We ran HSE06 on In5P2AsSb2 [I-4m2] and found that its calculated direct band gap is 0.367 eV. We ran HSE06+D3 on SiCl3 [R-3] (at 0.5 GPa) and found that its calculated direct band gap is 6.538 eV and its median ħω of optical transitions is 11.19 eV. When SrLaF5 [P4/mmm] is calculated with HSE06, the calculated direct band gap is 7.650 eV. When rhombohedral Al3InPSb3 [R3m] is calculated with r2SCAN+rVV10, the calculated direct band gap is 0.676 eV. We ran HSE06 on rhombohedral AgMgCl3 [R-3] and found that its calculated direct band gap is 4.658 eV. When orthorhombic TaLu2YO7 [Cmcm] ((001) plane strained biaxially by +2.25%, remaining dimensions unchanged) is calculated with HSE06, the calculated direct band gap is 5.080 eV, the strain energy is 14.71 meV per atom and the mean in-plane stress (negative in compression) is 7.995 GPa. When SnPt3S8 [C2/m] (-1.2% biaxial strain in the (100) plane) is calculated with HSE06, the calculated direct band gap is 1.961 eV. When hexagonal PdKCsGe2 [P-6m2] ((10-10) plane strained biaxially by -1%) is calculated with HSE06, the calculated direct band gap is 0.848 eV, the strain energy is 2.143 meV per atom and the mean in-plane stress (negative in compression) is -0.810 GPa. When tetragonal barium chromate(VI) (BaCrO4) [I41/a] (5 GPa) is calculated with HSE06, the calculated direct band gap is 4.186 eV and the harmonic mean of the directional hole effective masses is 2.099 m₀. Experimentally, BaCrO4 (Pnma) at ambient pressure has a band gap of 2.63 eV. We ran HSE06 on monoclinic CdZnSr4As4 [Cm] (cell parameters taken from Ca4ZnCdAs4) and found that its calculated direct band gap is 1.520 eV. When 2H-carborundum (under uniaxial strain of -0.8% in the [1-100] direction) is calculated with LDA, the calculated direct band gap is 3.880 eV. Experimentally, unstrained SiC (cubic, F-43m) has a smallest direct gap of 6.0 eV (300 K). We ran HSE06 on MgAu2F8 [I422] (remark: doubtful: two programs disagree under PBEsol) and found that its calculated direct band gap is 3.889 eV.